WC predicts that the (010) Ni7Al3 surface (space group C2/m) (5.4 Å thick film) has a work function of 4.54 eV.